Calculated properties

HSE06 + spin-orbit coupling run on hexagonal Ta2SrBa3O9 (No. 194), valence-band holes finished: thermoelectric power at 600 K and a carrier density of 1e+18 cm⁻³ = 727 uV/K, thermoelectric power at 600 K and a carrier density of 1e+19 cm⁻³ = 528 uV/K, thermoelectric power at 600 K and a carrier density of 1e+20 cm⁻³ = 331 uV/K, thermoelectric power at 600 K and a carrier density of 1e+21 cm⁻³ = 149 uV/K
HSE06 + spin-orbit coupling run on Ge4Te3S (P2/c), holes finished: thermoelectric power at 600 K and a carrier density of 1e+18 cm⁻³ = 507 uV/K, thermoelectric power at 600 K and a carrier density of 1e+19 cm⁻³ = 327 uV/K, thermoelectric power at 600 K and a carrier density of 1e+20 cm⁻³ = 194 uV/K, thermoelectric power at 600 K and a carrier density of 1e+21 cm⁻³ = 72 uV/K
HSE06 + spin-orbit coupling run on cubic ScRb3F6 (No. 225), valence-band holes (remark: The holes are so heavy that they may hop rather than move in bands, which the calculation assumes) finished: thermoelectric power at 600 K and a carrier density of 1e+18 cm⁻³ = 939 uV/K, thermoelectric power at 600 K and a carrier density of 1e+19 cm⁻³ = 740 uV/K, thermoelectric power at 600 K and a carrier density of 1e+20 cm⁻³ = 542 uV/K, thermoelectric power at 600 K and a carrier density of 1e+21 cm⁻³ = 344 uV/K
r2SCAN + spin-orbit coupling run on K3SiF7 (P4/mbm), holes (remark: The holes are so heavy that they may hop rather than move in bands, which the calculation assumes) finished: thermoelectric power at 600 K and a carrier density of 1e+18 cm⁻³ = 884 uV/K, thermoelectric power at 600 K and a carrier density of 1e+19 cm⁻³ = 686 uV/K, thermoelectric power at 600 K and a carrier density of 1e+20 cm⁻³ = 487 uV/K, thermoelectric power at 600 K and a carrier density of 1e+21 cm⁻³ = 287 uV/K
r2SCAN + spin-orbit coupling run on monoclinic WBiSbO6 (No. 5), conduction-band electrons finished: thermoelectric power at 600 K and a carrier density of 1e+18 cm⁻³ = -604 uV/K, thermoelectric power at 600 K and a carrier density of 1e+19 cm⁻³ = -406 uV/K, thermoelectric power at 600 K and a carrier density of 1e+20 cm⁻³ = -211 uV/K, thermoelectric power at 600 K and a carrier density of 1e+21 cm⁻³ = -66 uV/K
r2SCAN + spin-orbit coupling run on orthorhombic BeZnS2 (No. 33), valence-band holes finished: thermoelectric power at 600 K and a carrier density of 1e+18 cm⁻³ = 657 uV/K, thermoelectric power at 600 K and a carrier density of 1e+19 cm⁻³ = 460 uV/K, thermoelectric power at 600 K and a carrier density of 1e+20 cm⁻³ = 268 uV/K, thermoelectric power at 600 K and a carrier density of 1e+21 cm⁻³ = 114 uV/K
HSE06 + spin-orbit coupling run on monoclinic C3H11AlOSi (No. 15), valence-band holes (remark: The holes are so heavy that they may hop rather than move in bands, which the calculation assumes) finished: thermoelectric power at 600 K and a carrier density of 1e+18 cm⁻³ = 760 uV/K, thermoelectric power at 600 K and a carrier density of 1e+19 cm⁻³ = 562 uV/K, thermoelectric power at 600 K and a carrier density of 1e+20 cm⁻³ = 363 uV/K, thermoelectric power at 600 K and a carrier density of 1e+21 cm⁻³ = 161 uV/K
r2SCAN + spin-orbit coupling run on rhombohedral BiSb3Te6 (No. 166), conduction-band electrons (remark: The undoped crystal's own electrons and holes change the coefficient by 10 μV/K or more up to 10¹⁹ per cm³ at 300 K, up to 10¹⁹ at 600 K and up to 10²⁰ at 900 K, and the second set's often at heavier doping and lower temperature too. Those values, of which some even have their sign reversed, hang on the gap, and on giving electrons and holes the same relaxation time. r2SCAN usually makes a gap too narrow. HSE06 gives these bands a gap of 0.14 eV) finished: thermoelectric power at 600 K and a carrier density of 1e+18 cm⁻³ = 50 uV/K, thermoelectric power at 600 K and a carrier density of 1e+19 cm⁻³ = -29 uV/K, thermoelectric power at 600 K and a carrier density of 1e+20 cm⁻³ = -98 uV/K, thermoelectric power at 600 K and a carrier density of 1e+21 cm⁻³ = -61 uV/K
HSE06 + spin-orbit coupling run on lucabindiite (KAs4O6Cl), valence-band holes finished: thermoelectric power at 600 K and a carrier density of 1e+18 cm⁻³ = 755 uV/K, thermoelectric power at 600 K and a carrier density of 1e+19 cm⁻³ = 556 uV/K, thermoelectric power at 600 K and a carrier density of 1e+20 cm⁻³ = 358 uV/K, thermoelectric power at 600 K and a carrier density of 1e+21 cm⁻³ = 162 uV/K
HSE06 + spin-orbit coupling run on Al2SiO (I-42d), holes finished: thermoelectric power at 600 K and a carrier density of 1e+18 cm⁻³ = 22 uV/K, thermoelectric power at 600 K and a carrier density of 1e+19 cm⁻³ = 27 uV/K, thermoelectric power at 600 K and a carrier density of 1e+20 cm⁻³ = 68 uV/K, thermoelectric power at 600 K and a carrier density of 1e+21 cm⁻³ = 61 uV/K
r2SCAN + spin-orbit coupling run on orthorhombic BeBaF4 (No. 62), valence-band holes (remark: The holes are so heavy that they may hop rather than move in bands, which the calculation assumes) finished: thermoelectric power at 600 K and a carrier density of 1e+18 cm⁻³ = 904 uV/K, thermoelectric power at 600 K and a carrier density of 1e+19 cm⁻³ = 705 uV/K, thermoelectric power at 600 K and a carrier density of 1e+20 cm⁻³ = 507 uV/K, thermoelectric power at 600 K and a carrier density of 1e+21 cm⁻³ = 309 uV/K
r2SCAN + spin-orbit coupling run on monoclinic Mg3TeSe2 (No. 9), conduction-band electrons finished: thermoelectric power at 600 K and a carrier density of 1e+18 cm⁻³ = -391 uV/K, thermoelectric power at 600 K and a carrier density of 1e+19 cm⁻³ = -205 uV/K, thermoelectric power at 600 K and a carrier density of 1e+20 cm⁻³ = -106 uV/K
HSE06 + spin-orbit coupling run on Li2(BF4)F (I41/amd), holes (remark: The holes are so heavy that they may hop rather than move in bands, which the calculation assumes) finished: thermoelectric power at 600 K and a carrier density of 1e+18 cm⁻³ = 916 uV/K, thermoelectric power at 600 K and a carrier density of 1e+19 cm⁻³ = 718 uV/K, thermoelectric power at 600 K and a carrier density of 1e+20 cm⁻³ = 519 uV/K, thermoelectric power at 600 K and a carrier density of 1e+21 cm⁻³ = 320 uV/K
r2SCAN + spin-orbit coupling run on CsCl-type RbBr (Pm-3m), holes finished: thermoelectric power at 600 K and a carrier density of 1e+18 cm⁻³ = 844 uV/K, thermoelectric power at 600 K and a carrier density of 1e+19 cm⁻³ = 646 uV/K, thermoelectric power at 600 K and a carrier density of 1e+20 cm⁻³ = 448 uV/K, thermoelectric power at 600 K and a carrier density of 1e+21 cm⁻³ = 254 uV/K
HSE06 + spin-orbit coupling run on orthorhombic Ca3SbAs (No. 59), conduction-band electrons finished: thermoelectric power at 600 K and a carrier density of 1e+18 cm⁻³ = -583 uV/K, thermoelectric power at 600 K and a carrier density of 1e+19 cm⁻³ = -390 uV/K, thermoelectric power at 600 K and a carrier density of 1e+20 cm⁻³ = -226 uV/K, thermoelectric power at 600 K and a carrier density of 1e+21 cm⁻³ = -93 uV/K
HSE06 + spin-orbit coupling run on triclinic Li2NaBP2O8 (No. 2), conduction-band electrons finished: thermoelectric power at 600 K and a carrier density of 1e+18 cm⁻³ = -512 uV/K, thermoelectric power at 600 K and a carrier density of 1e+19 cm⁻³ = -316 uV/K, thermoelectric power at 600 K and a carrier density of 1e+20 cm⁻³ = -137 uV/K
r2SCAN + spin-orbit coupling run on triclinic Ba2B10O17 (No. 2), conduction-band electrons finished: thermoelectric power at 600 K and a carrier density of 1e+18 cm⁻³ = -582 uV/K, thermoelectric power at 600 K and a carrier density of 1e+19 cm⁻³ = -386 uV/K, thermoelectric power at 600 K and a carrier density of 1e+20 cm⁻³ = -205 uV/K, thermoelectric power at 600 K and a carrier density of 1e+21 cm⁻³ = -86 uV/K
r2SCAN + spin-orbit coupling run on monoclinic BaIn2P4O14 (No. 15), conduction-band electrons finished: thermoelectric power at 600 K and a carrier density of 1e+18 cm⁻³ = -497 uV/K, thermoelectric power at 600 K and a carrier density of 1e+19 cm⁻³ = -301 uV/K, thermoelectric power at 600 K and a carrier density of 1e+20 cm⁻³ = -127 uV/K
r2SCAN + spin-orbit coupling run on rhombohedral Ag3AsO4 (No. 161), conduction-band electrons (remark: The undoped crystal's own electrons and holes change the coefficient by 10 μV/K or more up to 10¹⁹ per cm³ at 600 K and up to 10¹⁹ at 900 K, and the second set's often at heavier doping and lower temperature too. Those values hang on the gap, and on giving electrons and holes the same relaxation time. r2SCAN usually makes a gap too narrow. HSE06 gives these bands a gap of 1.40 eV) finished: thermoelectric power at 600 K and a carrier density of 1e+18 cm⁻³ = -262 uV/K, thermoelectric power at 600 K and a carrier density of 1e+19 cm⁻³ = -258 uV/K, thermoelectric power at 600 K and a carrier density of 1e+20 cm⁻³ = -110 uV/K
r2SCAN + spin-orbit coupling run on orthorhombic SiOF2 (No. 52), valence-band holes (remark: The holes are so heavy that they may hop rather than move in bands, which the calculation assumes) finished: thermoelectric power at 600 K and a carrier density of 1e+18 cm⁻³ = 850 uV/K, thermoelectric power at 600 K and a carrier density of 1e+19 cm⁻³ = 651 uV/K, thermoelectric power at 600 K and a carrier density of 1e+20 cm⁻³ = 453 uV/K, thermoelectric power at 600 K and a carrier density of 1e+21 cm⁻³ = 256 uV/K
r2SCAN + spin-orbit coupling run on 2H-WTe2 (No. 194), valence-band holes (remark: The undoped crystal's own electrons and holes change the coefficient by 10 μV/K or more up to 10¹⁹ per cm³ at 900 K, and the second set's often at heavier doping and lower temperature too. Those values hang on the gap, and on giving electrons and holes the same relaxation time. r2SCAN usually makes a gap too narrow. HSE06 gives these bands a gap of 0.98 eV) finished: thermoelectric power at 600 K and a carrier density of 1e+18 cm⁻³ = 578 uV/K, thermoelectric power at 600 K and a carrier density of 1e+19 cm⁻³ = 389 uV/K, thermoelectric power at 600 K and a carrier density of 1e+20 cm⁻³ = 203 uV/K, thermoelectric power at 600 K and a carrier density of 1e+21 cm⁻³ = 69 uV/K
HSE06 + spin-orbit coupling run on orthorhombic Bi2SeS2 (No. 71), conduction-band electrons finished: thermoelectric power at 600 K and a carrier density of 1e+18 cm⁻³ = -325 uV/K, thermoelectric power at 600 K and a carrier density of 1e+19 cm⁻³ = -300 uV/K, thermoelectric power at 600 K and a carrier density of 1e+20 cm⁻³ = -145 uV/K, thermoelectric power at 600 K and a carrier density of 1e+21 cm⁻³ = -52 uV/K
HSE06 + spin-orbit coupling run on trigonal SnAs4Se7 (No. 164), valence-band holes finished: thermoelectric power at 600 K and a carrier density of 1e+18 cm⁻³ = 79 uV/K, thermoelectric power at 600 K and a carrier density of 1e+19 cm⁻³ = 376 uV/K, thermoelectric power at 600 K and a carrier density of 1e+20 cm⁻³ = 197 uV/K
r2SCAN + spin-orbit coupling run on orthorhombic MoO3 (No. 62), valence-band holes finished: thermoelectric power at 600 K and a carrier density of 1e+18 cm⁻³ = 822 uV/K, thermoelectric power at 600 K and a carrier density of 1e+19 cm⁻³ = 624 uV/K, thermoelectric power at 600 K and a carrier density of 1e+20 cm⁻³ = 426 uV/K, thermoelectric power at 600 K and a carrier density of 1e+21 cm⁻³ = 231 uV/K
HSE06 + spin-orbit coupling run on orthorhombic ZnNa2S2 (No. 72), valence-band holes finished: thermoelectric power at 600 K and a carrier density of 1e+18 cm⁻³ = 730 uV/K, thermoelectric power at 600 K and a carrier density of 1e+19 cm⁻³ = 531 uV/K, thermoelectric power at 600 K and a carrier density of 1e+20 cm⁻³ = 336 uV/K, thermoelectric power at 600 K and a carrier density of 1e+21 cm⁻³ = 157 uV/K
HSE06 + spin-orbit coupling run on L12 Al3Sc, valence-band holes finished: thermoelectric power at 600 K and a carrier density of 1e+18 cm⁻³ = 2 uV/K, thermoelectric power at 600 K and a carrier density of 1e+19 cm⁻³ = 2 uV/K, thermoelectric power at 600 K and a carrier density of 1e+20 cm⁻³ = 2 uV/K, thermoelectric power at 600 K and a carrier density of 1e+21 cm⁻³ = 1 uV/K
r2SCAN + spin-orbit coupling run on monoclinic Cs4Sb2O5 (No. 8), conduction-band electrons finished: thermoelectric power at 600 K and a carrier density of 1e+18 cm⁻³ = -710 uV/K, thermoelectric power at 600 K and a carrier density of 1e+19 cm⁻³ = -512 uV/K, thermoelectric power at 600 K and a carrier density of 1e+20 cm⁻³ = -318 uV/K, thermoelectric power at 600 K and a carrier density of 1e+21 cm⁻³ = -144 uV/K
HSE06 + spin-orbit coupling run on Bi2S3 (R-3m), electrons finished: thermoelectric power at 600 K and a carrier density of 1e+18 cm⁻³ = -432 uV/K, thermoelectric power at 600 K and a carrier density of 1e+19 cm⁻³ = -246 uV/K, thermoelectric power at 600 K and a carrier density of 1e+20 cm⁻³ = -98 uV/K
r2SCAN + spin-orbit coupling run on La2O2(CO3) (Ama2), holes finished: thermoelectric power at 600 K and a carrier density of 1e+18 cm⁻³ = 752 uV/K, thermoelectric power at 600 K and a carrier density of 1e+19 cm⁻³ = 554 uV/K, thermoelectric power at 600 K and a carrier density of 1e+20 cm⁻³ = 356 uV/K, thermoelectric power at 600 K and a carrier density of 1e+21 cm⁻³ = 165 uV/K
HSE06 + spin-orbit coupling run on orthorhombic LaTe3 (No. 63), valence-band holes finished: thermoelectric power at 600 K and a carrier density of 1e+21 cm⁻³ = -1 uV/K